Compound; Symmetry; Method; Result; expt.
AsGaIn2Sb2; #119; DFT-PBEsol; "polycrystalline shear modulus in the Voigt-Reuss-Hill approximation 25.17 GPa; VRH Young's modulus 64.52 GPa; C11 86.86 GPa; C12 22.77 GPa; C13 37.88 GPa; C33 73.03 GPa"; -
BaCeCs2O4; #12; DFT (r2SCAN); electronic contribution to the dielectric constant from r2SCAN 3.96; -
NSSc2; #194; DFT-PBEsol; "phonon-limited electrical resistivity at room temperature in the lowest-resistivity direction 15.01 uOhm cm; ratio of the resistivity along the least conductive direction to that along the most conductive 10.17; phonon-limited electrical resistivity at 77 K from the Ziman formula 1.03 uOhm cm; temperature coefficient of the phonon-limited resistivity at room temperature 0.46 % per K; Drude transport lifetime τtr at room temperature 15.0 fs; plasma frequency (PBEsol) 3.90 eV"; -
BrIn2Te; #166; DFT (r2SCAN); volume 33 Å3/atom; -
KPd3Si; #221; r²SCAN+rVV10; calculated band gap Eg 0.0 eV; -
hcp Y; -; DFT (r2SCAN); intrinsic resistivity at 300 K 61 uOhm cm; resistivity = 58.5 μΩ cm (295 K, ideal, residual resistivity subtracted)
H4TaV; #141; DFT (r2SCAN); "D_calc 9.22 g/cm^3; cohesion energy 3.86 eV per atom; electronic density of states at the Fermi level N(EF) 0.369 per eV per atom"; -
Ba3FeLaO5; #160; r²SCAN+U; net spin moment 0.0 μB/atom; -
TaW2; Fmmm; DFT (r2SCAN); "D_calc 18.44 g/cm^3; cohesion energy 8.03 eV per atom; electronic density of states at the Fermi level N(EF) 0.41 per eV per atom"; -
AlGeTa6; #5; DFT-PBE; calculated band gap Eg 0.0 eV; -
ilmenite O3SnTi; -; r²SCAN+rVV10; ¹¹⁹Sn QS 1.71 mm/s; -
LiNb3O8; #14; hybrid DFT (HSE06); E_form -2.7 eV per atom; -